First-principles data

| crystal | symmetry | method | result |
|---|---|---|---|
| GaSb | P2/m | MACE-MPA-0 (machine-learned potential) | cell volume V 48.14 Å³; number of formula units Z 1 |
| Mg2LaPd2 | I4/mmm | DFT (r2SCAN) | unit cell volume (10 atoms) 214.9 Å³ |
| Zr₄RhAg | Cmmm | PET-OMAD-S (machine-learned potential) | unit-cell volume (Z = 2) 234.1 Å³ |
| ScAuSi | P6̄2m | DFT (r2SCAN) | unit-cell volume (Z = 3) 156.2 Å³ |
| Zn₅S₂Se₃ | I4̄m2 | PET-OMat-S (machine-learned potential) | unit cell volume 444.2 Å³; number of atoms in the cell 20 |
| Fe4SeTe3 | P-6m2 | DFT-PBEsol | conventional cell volume 133.9 Å³; number of formula units Z 1 |
| SrOs₂O₆ | P3̄1m | DFT (r2SCAN) | cell volume 126.1 Å³; number of formula units Z 1 |
| double perovskite LiPr₂OsO₆ | - | DFT (r2SCAN) | conventional cell volume (20 atoms) 246.0 Å³ |
| PbVO₃Cl | Pnma | vdW-DF3-opt2 | unit cell volume 379.0 Å³; number of formula units Z 4 |
| LaLu₅Rh₄ | P4/mmm | DFT (r2SCAN) | volume of the unit cell 214.1 Å³; number of atoms in the cell 10; volume per atom 21.41 Å³ |
| In4GaAs5 | I-4m2 | PET-OMAD-S (machine-learned potential) | unit cell volume 542.5 Å³; number of formula units Z 2 |
| CsLaO₂ | R3̄m | DFT (r2SCAN) | conventional cell volume (hexagonal axes, 12 atoms) 254.6 Å³ |
| AgCuIn | P3m1 | MACE-MPA-0 (machine-learned potential) | unit cell volume (Z = 1) 55.05 Å³ |
| GeO₂ | I4₁/amd | PET-OMat-S+D3(BJ) (machine-learned potential) | unit cell volume 127.8 Å³; number of formula units Z 4 |
| SiSe₂ | P4₂/mnm | SCAN | unit cell volume 131.5 Å³; number of atoms in the cell 6; volume per atom 21.91 Å³ |
| ErNb4C5 | C2/m | DFT (r2SCAN) | unit cell volume 237.2 Å³; number of atoms in the cell 20; volume per atom 11.86 Å³ |